According to r²SCAN, the (001) surface of La4Pt2Bi [Cmcm] (ending in half a plane of LaBi over La) has a surface relaxation Δz of the outer La atoms (relative to the slab center, outward positive) of -0.06 angstrom and a surface relaxation Δz of the outer Bi atoms (relative to the slab center, outward positive) of -0.32 angstrom.
At the r2SCAN+rVV10 level, the (001) surface of C7H6NNaO3S2 [P212121] (ending in H over CH) shows a surface relaxation Δz of the outer H atoms (relative to the slab center, outward positive) of 0.05 angstrom.
At the r²SCAN level, the YSi3(101) surface [No. 139] (terminated by 2 Si, with Si beneath) shows a surface relaxation Δz of the outer Si atoms (relative to the slab center, outward positive) of -0.12 angstrom.
According to r²SCAN, the (100) surface of Mg(NO3)2 [Pa-3] (ending in half a plane of Mg over O) has a surface relaxation Δz of the outer Mg atoms (relative to the slab center, outward positive) of -1.46 angstrom.
According to r2SCAN+rVV10, the BaLaBi2S6(011) surface [No. 14] (S-terminated, with S beneath) has a surface relaxation Δz of the outer S atoms (relative to the slab center, outward positive) of -0.14 angstrom.
According to r2SCAN+rVV10, the simple cubic Bi(110) surface (terminated by a half layer of Bi, with Bi beneath) has a surface relaxation Δz of the outer Bi atoms (relative to the slab center, outward positive) of -0.07 angstrom.
At the r²SCAN level, the LaCuMgFeO6(010) surface [No. 7] (O-terminated, with O and La beneath) shows a surface relaxation Δz of the outer O atoms (relative to the slab center, outward positive) of -0.27 angstrom.
According to r²SCAN, the Fe3Al2Si3(001) surface [No. 2] (Si-terminated, with Fe beneath) has a surface relaxation Δz of the outer Si atoms (relative to the slab center, outward positive) of -0.30 angstrom.
According to r²SCAN, the MoN2(0001) surface [No. 187] (N-terminated, with Mo beneath) has a surface relaxation Δz of the outer N atoms (relative to the slab center, outward positive) of -0.15 angstrom.
According to r²SCAN, the CuGeF6(111) surface [No. 2] (F-terminated, with 2 F beneath) has a surface relaxation Δz of the outer F atoms (relative to the slab center, outward positive) of 0.11 angstrom.
At the r²SCAN level, the GeP3(10-14) surface [No. 166] (terminated by 2 P, with P beneath) shows a surface relaxation Δz of the outer P atoms (relative to the slab center, outward positive) of -0.15 angstrom.
According to r2SCAN+rVV10, the Cs3CdCl5(100) surface [No. 140] (terminated by Cs (out of CsCl2), with 2 Cl (out of CsCl2) and CsCdCl beneath) has a surface relaxation Δz of the outer Cs atoms (relative to the slab center, outward positive) of -0.28 angstrom.
According to r²SCAN, the NiBi(110) surface [No. 63] (Bi-terminated, with Ni beneath) has a surface relaxation Δz of the outer Bi atoms (relative to the slab center, outward positive) of -0.04 angstrom.
According to r²SCAN, the SrCu2O2(101) surface [No. 141] (terminated by a half layer of Cu, with SrO beneath) has a surface relaxation Δz of the outer Cu atoms (relative to the slab center, outward positive) of -0.89 angstrom.
At the r2SCAN+rVV10 level, the La5Sb3(10-11) surface [No. 193] (terminated by a half layer of La, with Sb, La, LaSb, La, Sb, 2 La and Sb beneath) shows a surface relaxation Δz of the outer La atoms (relative to the slab center, outward positive) of -0.31 angstrom.
According to r²SCAN, the (10-1) surface of Nb2NiP [P21/m] (ending in P over Nb) has a surface relaxation Δz of the outer P atoms (relative to the slab center, outward positive) of -0.01 angstrom.